Simulation summary

ZrSn5Ga2O2 (Amm2)
functional: DFT (PBEsol)
volume of the conventional unit cell (20 atoms): 401.0 Å³

Ge6Si5C (Cm)
functional: PET-OMat-S (machine-learned potential)
unit-cell volume (24 atoms): 484.3 Å³

MnCoRh3Be (P4/nmm)
functional: r2SCAN meta-GGA
cell volume (12 atoms): 148.8 Å³
volume per atom: 12.40 Å³

LaYS3 (P3m1)
functional: DFT (PBE)
unit cell volume (Z = 1): 125.8 Å³

ZnBeAlPN4 (Pna21)
functional: r2SCAN meta-GGA
unit cell volume (Z = 4): 300.2 Å³

NiAs-type PdTe
functional: r2SCAN meta-GGA
cell volume (4 atoms): 86.92 Å³
volume per atom: 21.73 Å³

TlScTe2 (P4/mmm)
functional: PET-OMat-S (machine-learned potential)
unit-cell volume: 112.3 Å³
number of atoms in the cell: 4
volume per atom: 28.07 Å³

Zn3AsBr2Cl (Pm)
functional: DFT (PBEsol)
cell volume V (7 atoms): 187.2 Å³
volume per atom: 26.74 Å³